DFT results

Compound	Space group	Case	Functional	Remark	Result
Ag3VSeS3	R3m	-	r²SCAN and r²SCAN+rVV10	-	maximum polar-mode LO frequency ωLO 407 1/cm
Ba2Zn3Si	Fmmm	-	DFT (r2SCAN)	-	reflectivity at 450 nm 37 %; reflectivity at 550 nm 51 %; reflectivity at 633 nm 54 %; reflectivity at 650 nm 54 %
Co2Cr3O12	R-3	-	DFT (r2SCAN)	-	ρ_calc 3.46 g/cc; ΔE vs. competing phases 2 meV/atom; E_coh per atom 4.75 eV/atom
Hf substituting for Ni at the NiSi(101)/Si(111) interface	-	1.95×10¹⁴ per cm²	hybrid DFT (HSE06)	another sort of site lies lower; a lone dopant may differ; an idealized interface; the same calculation in r2SCAN failed its lab check	electron barrier height 0.63 eV; ΦBp 0.53 eV
Co2Ni3Al3	P4/mmm	-	PET-OMat-S (machine-learned potential)	-	bulk modulus B0 162 GPa
Ag3Mg(AsO4)2	P1	-	r²SCAN + spin-orbit coupling	-	μ₀M_spin 0.06 T
Pb2TmSbO6	R-3	n-type conduction	r²SCAN + spin-orbit coupling	-	peak τ-scaled power factor σS²/τ at 300 K 9.1 ×10¹⁰ W/(m K² s); peak τ-scaled power factor σS²/τ at 600 K 24 ×10¹⁰ W/(m K² s); peak τ-scaled power factor σS²/τ at 900 K 40 ×10¹⁰ W/(m K² s)
La2AgGaTe5	Cmc21	-	r²SCAN+rVV10	-	average electron effective mass 0.43 m₀
RbMnTe2	I-4m2	-	r²SCAN+rVV10	-	net spin moment 1.00 Bohr magnetons per atom
Fe2OF3	Cmcm	-	r²SCAN+U	-	effective hole mass along the crystallographic c axis 3.1 m₀
Ge2Sb2Te5(0001) deposited on PbSe(111)	-	-	r²SCAN+rVV10 with HSE06 band edges	-	hole barrier from Ge2Sb2Te5 into PbSe -0.377 eV
KNaEuNbO5	P4/nmm	-	r²SCAN and HSE06	-	total (electronic + ionic) dielectric constant 13.1